DFT results

At the r²SCAN level, La3Cu4Al2 in C2/m shows a field gradient Vzz (Al) of 1.12 ×10²¹ V/m², a field gradient's asymmetry (Al) of 0.05, a quadrupole coupling size (Al) of 3.96 MHz and a highest NQR line (Al) of 1.19 MHz.
According to PBEsol, In6GaP2As5 in R3m has a lowest optical phonon at the zone centre (negative if imaginary) of 25.87 cm⁻¹, a mean lattice thermal conductivity at 300 K of 13.86 W/(m K), a lattice thermal conductivity across the c axis at 300 K of 14.54 W/(m K), a lattice thermal conductivity along the c axis at 300 K of 12.49 W/(m K) and a mean lattice thermal conductivity at 300 K with a single isotope of each element of 13.89 W/(m K).
At the r2SCAN+rVV10 level, tetragonal BaMoO4 (001)/NaCl-type KI (100) shows a work of separation of 0.30 J/m², a shortest distance across of 2.74 Å and an interface dipole of 0.33 eV.
At the BEEF-vdW level, BaZn2Si in R3m shows a computed band gap of 0.0 eV.
According to TASK, RbScTe2 in P-3m1 has a hole mass (harmonic mean over directions) of 0.369 m_e.
At the r²SCAN level, La3FeGa3Ge2 in P-62m shows a largest spin moment within a sphere of 2.49 μB.
At the HSE06 level, a (-111)-oriented C14H20CuN4O12Zn surface in P-1 (H-terminated, with H, O, H2O2, H and C2H beneath, from the bulk band edges) shows a surface ionization energy of 5.7 eV.
At the HSE06 level, Ca5P3F in P63/mcm shows an electronic permittivity of 7.09, a refractive index of 2.66, a birefringence of 0.162, a reflectance below the gap of 0.206 and an electronic polarisability of 30.6 Å³ per formula unit.
According to r²SCAN, DyYO2(CN2) in P3m1 (remark: 4f levels left out) has a computed least direct gap of 4.36 eV.
At the r²SCAN level, Y2TiSi2 in P4/mbm shows a field gradient Vzz (Y) of -0.50 ×10²¹ V/m², a field gradient's asymmetry (Y) of 0.71, a field gradient Vzz (Ti) of 2.44 ×10²¹ V/m², a field gradient's asymmetry (Ti) of 0.00, a quadrupole coupling size (Ti) of 14.6 MHz and a highest NQR line (Ti) of 3.12 MHz.
According to HSE06 + SOC, holes in cinnabar (HgS) has a highest power factor over relaxation time (300 K) of 13 ×10¹⁰ W/(m K² s), a highest power factor over relaxation time (600 K) of 29 ×10¹⁰ W/(m K² s) and a highest power factor over relaxation time (900 K) of 42 ×10¹⁰ W/(m K² s).
According to r2SCAN+rVV10, Tl10Hg3Cl16 in I4/m has a bulk modulus of 23 GPa.
At the vdW-DF-cx level, Ti3SiC2 MAX phase shows a magnetic moment of 0.0 μB/atom.
At the r²SCAN level, a (110)-oriented Sc8C2N3 surface in C2/m (terminated by 2 Sc, with CN beneath) shows a tensile surface stress averaged over directions of 1.1 N/m.
At the r²SCAN level, a (100)-oriented Y5Ag2Bi surface in I4/mcm shows a work function of 3.1 eV.
At the r²SCAN level, a native carbon interstitial neighboring a phosphorus substitutional in diamond (C) (remark: P_C–C_i(+1) is lower with its parts further apart) shows a binding energy (positive if they attract) (P_C(+1) + C_i(0) → P_C–C_i(+1)) of 1.03 eV.
At the HSE06 + SOC level, KSb2 in C2/m shows a undoped Seebeck coefficient (600 K) of -272 μV/K and a undoped Seebeck coefficient (900 K) of -194 μV/K.
At the r²SCAN level, PrGdAg2O4 in P-3m1 (remark: 4f levels left out) shows an energy above hull of 29 meV/atom, a density of 6.62 g/cm³ and a net moment without the 4f moments of Pr of 0.00 μB per formula unit.
According to HSE06+D3, C6H8O5 in P2/c (at 2 GPa) has a computed band gap of 3.8 eV.
According to r²SCAN, C13H12F3N5 in P-1 has a r2SCAN gap without the coupling of 2.85 eV.
According to r2SCAN+D3(BJ), Cd2Zn2SSe3 in P3m1 has a static dielectric constant of 9.
According to r²SCAN, a (100)-oriented Ba2V2Te2O11 surface in P21/m (terminated by O (out of VO), with O, V (out of VO) and O beneath) has a surface energy of 0.5 J/m2.
According to r²SCAN, Zr3As2P in P-3m1 has an interband ε2 (0.5 eV) of 70, an interband ε2 (0.75 eV) of 30, an interband ε2 (1 eV) of 17, an interband ε2 (1.25 eV) of 12, an interband ε2 (1.5 eV) of 9.2 and an interband ε2 (2 eV) of 9.9.
At the r2SCAN+SOC level, AlAg3 in Pm-3m shows a density of states within about 0.2 eV of the Fermi level of 0.281 states/eV per atom.
At the r²SCAN level, Al3P2As in P3m1 (+1.5% uniaxial strain along [1-100], other dimensions held) shows a mean distance to the nearest neighbour of 2.389 Å, a shortest distance from Al to its first shell of neighbours of 2.375 Å and a longest distance from Al to its first shell of neighbours of 2.460 Å.
According to r²SCAN, parakeldyshite (Na2ZrSi2O7) has a nearest neighbours (Si–O) of 1.60 Å, a nearest neighbours (Zr–O) of 2.06 Å and a nearest neighbours (Na–O) of 2.37 Å.
At the PBEsol level, BaPd2Au in R-3m shows an elastic constant C13 of 13.95 GPa, an elastic constant C33 of 89.42 GPa, an elastic constant C44 of 6.40 GPa and a Poisson's ratio (Hill average) of 0.323.
At the r2SCAN with HSE06 band edges level, a tungsten-site vacancy in La6WO12 in R-3 shows a unpaired electrons (charge +4) of 0.00, a unpaired electrons (charge +3) of 1, a unpaired electrons (charge +2) of 0.00, a unpaired electrons (charge -1) of 1, a unpaired electrons (charge -2) of 0.00 and a unpaired electrons (charge -3) of 1.
At the r²SCAN level, Ni5S4 in I-42m shows a bulk modulus of 118 GPa.
According to r²SCAN, sodium in an interstitial position neighboring a hafnium substitutional on silicon in quartz (SiO2) in P3221 (remark: the host may rearrange around Hf_Si–Na_i(-1)) has a metastable transition level above valence band (0/-1) of 5.02 eV.
At the r2SCAN shifted to the HSE06 gap level, Rb3KTl2F6 in C2/m shows a refractive index at long wavelengths of 1.64, an electronic permittivity of 2.68, a refractive index at 589 nm of 1.66, a birefringence at long wavelengths of 0.009, a birefringence at 589 nm of 0.011 and a Abbe number of 33.
At the r²SCAN level, Ti3Fe in Immm shows a shear modulus of 66.1 GPa, a Young's modulus of 168 GPa, a Poisson ratio of 0.27, a density of 5.48 g/cm³, a hydrostatic bulk modulus of 120 GPa and a universal anisotropy index of 0.23.